Sr2PdZn2P3 (P63/mmc) by r2SCAN → mean Sr Bader volume 18.6 Å^3, mean Pd Bader volume 22.4 Å^3, mean Zn Bader volume 14.6 Å^3, mean P Bader volume 26.7 Å^3
YCuSTe (R-3m) by vdW-DF2 (remark: without LO-TO splitting) → highest optical phonon frequency at Γ 275 1/cm
Pd3AuTe8 (C2/m), neutral palladium vacancy (V_Pd) (site 2 of 2), supercell size: 36 atoms, reference: pure elements by HSE06 (remark: doubtful: it includes the strain energy of another functional's geometry) → formation energy E_f 1.7 eV
Na2CeAg2S4 (C2/m) by r2SCAN → Vzz(Na) 0.87 ×10²¹ V/m², Na quadrupolar asymmetry parameter ηQ 0.11, Na quadrupolar coupling magnitude 2.19 MHz, position of the highest-frequency peak in the sodium NQR spectrum 1.10 MHz, Vzz(Ag) -2.60 ×10²¹ V/m², Ag quadrupolar asymmetry parameter ηQ 0.58
ThRhAl (P-62m) by r2SCAN → E_f -0.9 eV per atom
AlCmO3 (R-3c), absolute temperature 600 K by r2SCAN → lattice heat conductivity 3.5 W/m·K, isotopically pure κph 3.5 W/m·K, lattice thermal conductivity at a crystallite size of 100 nm 3.3 W/m·K, lattice thermal diffusivity (D_lat) 0.98 mm²/s, ρc_v 3.61 MJ/(m³ K), heat-capacity-weighted anharmonic linewidth (% of frequency) 5.4
Ca2Sb2O2Se3 (C2/m) by r2SCAN (remark: without LO-TO splitting) → highest optical phonon frequency at Γ 607 1/cm
Cs2AuHI6 (I4/mmm) by r2SCAN+rVV10 → energy spacing of the two uppermost valence bands 0.00 eV
SrPtIn (P21/m) by r2SCAN → atomic volume 25 A^3/atom
Ba2LaF8 (Immm) by r2SCAN → net magnetization 0.1 Bohr magnetons per atom
Ru2Co3 (Immm), (110) surface, 8.4 Å film by PBEsol → net magnetization 1.0 Bohr magnetons per atom
MgCuF4 (P21/c), fixed MgAgF4 cell by r2SCAN → net magnetization 0.2 Bohr magnetons per atom
Cs2HgMnCl6 (Fm-3m) by r2SCAN+U+rVV10 → formation energy relative to the convex hull 7 meV atom⁻¹, density ρ 4.39 g/cm3, formation energy per atom including spin-orbit coupling -1.697 eV per atom
C26H42N4 (P-1) by r2SCAN+rVV10 → elastic stiffness C24 0.2 GPa, elastic stiffness C25 0.3 GPa, elastic stiffness C26 2.2 GPa, elastic stiffness C34 3.1 GPa, elastic stiffness C35 -0.5 GPa, elastic stiffness C36 -0.5 GPa
Sc6SeS5 (C2/m) by r2SCAN (remark: metallic, and in good metals electrons carry most of the heat) → Pugh ratio (K/G) 1.82, longitudinal wave speed cL 6.73 km/s, vt 3.79 km/s, average sound velocity 4.22 km/s, ΘD 478 K, minimal lattice thermal conductivity (k_min) 1.2 W/m·K
non-crystalline Ge–Sb–Te (34 at.% Ge, 12 at.% Sb and 54 at.% Te) by r2SCAN+rVV10 (remark: a learned potential made the glass) → Born effective charge averaged over Ge atoms 2.04 e, Born effective charge averaged over Sb atoms 2.86 e, Born effective charge averaged over Te atoms -2.05 e